Crystal  Symmetry  Functional  Result
tetragonal Cu5Pd4Ni  P4/mmm  r2SCAN  resistivity–mean free path product along the worst axis 13.7 ×10⁻¹⁶ Ω m²; degree of transport spin polarisation 33 %
orthorhombic CoTaHf  Ima2  r2SCAN  resistivity–mean free path product along the worst axis 21.8 ×10⁻¹⁶ Ω m²
EuCoAs2  Cmcm  r2SCAN  resistivity–mean free path product along the worst axis 36.2 ×10⁻¹⁶ Ω m²
trigonal Ag2PdMg3  P-3m1  r2SCAN  resistivity–mean free path product along the worst axis 9.95 ×10⁻¹⁶ Ω m²
orthorhombic ZnPt3Ba4  Pmm2  r2SCAN  resistivity–mean free path product along the worst axis 45.0 ×10⁻¹⁶ Ω m²
Cr4InGeN2  P-6m2  r2SCAN  resistivity–mean free path product along the worst axis 128 ×10⁻¹⁶ Ω m²
Sc5SbS4  Immm  r2SCAN  resistivity–mean free path product along the worst axis 21.9 ×10⁻¹⁶ Ω m²
orthorhombic In4Cu3Ca8N5  Immm  r2SCAN  resistivity–mean free path product along the worst axis 227 ×10⁻¹⁶ Ω m²
monoclinic GaAg5Te6  C2/m  r²SCAN+rVV10  resistivity–mean free path product along the worst axis 24.0 ×10⁻¹⁶ Ω m²
tetragonal Ga3Zn4MgLa2  P-4m2  r2SCAN  resistivity–mean free path product along the worst axis 28.1 ×10⁻¹⁶ Ω m²
orthorhombic Ga6La5Ca  Cmmm  r2SCAN  resistivity–mean free path product along the worst axis 29.1 ×10⁻¹⁶ Ω m²
tetragonal BiSnPd2Sr  P4/nmm  r2SCAN  resistivity–mean free path product along the worst axis 21.0 ×10⁻¹⁶ Ω m²
tetragonal In2NbHf  P4/mmm  r2SCAN  resistivity–mean free path product along the worst axis 16.3 ×10⁻¹⁶ Ω m²
monoclinic Mg2Ca6Ba  C2/m  r2SCAN  resistivity–mean free path product along the worst axis 24.9 ×10⁻¹⁶ Ω m²; degree of transport spin polarisation -15 %
monoclinic Zn3Cu2Ni4  C2/m  r2SCAN  resistivity–mean free path product along the worst axis 9.96 ×10⁻¹⁶ Ω m²
orthorhombic Ga2Ba  Imma  r2SCAN  resistivity–mean free path product along the worst axis 77.9 ×10⁻¹⁶ Ω m²